Calculated properties

| Compound | Space group | Theory | Result |
|---|---|---|---|
| In2TeS4 | I4/m, #87 | HSE06+D3 | unit-cell volume (Z = 2) 339.6 Å³ |
| Lu2TaAsO8 | Cm, #8 | MACE-MPA-0 (machine-learned potential) | conventional cell volume 290.9 Å³; number of atoms in the cell 24; volume per atom 12.12 Å³ |
| AsSI (arsenic sulfoiodide) | C2/m, #12 | MACE-MPA-0+D3(BJ) (machine-learned potential) | cell volume (12 atoms) 331.1 Å³; volume per atom 27.59 Å³ |
| TiSiC2 | R3m | DFT (LDA) | conventional cell volume (hexagonal axes, 12 atoms) 136.6 Å³; volume per atom 11.39 Å³ |
| ordered Hf0.75Ti0.25Se2 | P1, #1 | SevenNet-l3i5+D3(BJ) (machine-learned potential) | unit cell volume (12 atoms) 257.6 Å³; volume per atom 21.47 Å³ |
| SiAs2CSe5 | P3m1, #156 | rev-vdW-DF2 | unit cell volume 180.7 Å³; number of formula units Z 1 |
| RuCuAl2 | Cmme, #67 | DFT (PBE) | volume of the unit cell 216.6 Å³; number of atoms in the cell 16 |
| Ca3Sn2O7 | Cmc21 | hybrid DFT (HSE06) | conventional cell volume (Z = 4) 624.0 Å³; volume per atom 13.00 Å³ |